Within r²SCAN, cubic potassium monosilicide (P-43n) is found to have a distance to the next valence band of 0.00 eV.

tetragonal Pt12In3Ge (P4/mmm) was studied in r²SCAN, where its plasma frequency equals 3.46 eV, its rms Fermi velocity equals 3.22 ×10⁵ m/s, its resistivity times mean free path equals 14.4 ×10⁻¹⁶ Ω m², its lowest plasma frequency equals 3.03 eV, its highest plasma frequency equals 3.65 eV and its resistivity times mean free path along best axis equals 13.1 ×10⁻¹⁶ Ω m².

Within r²SCAN, orthorhombic CaMg2Pd (Cmcm) is found to have an energy of formation of -0.48 eV/atom.

Within PET-OMAD-S (machine-learned potential), tetragonal In3GaAs4 (P-4m2) (ε_biax = +0.75% in the (110) plane) (remark: without LO-TO splitting) is found to have a top optical phonon of 235 cm-1.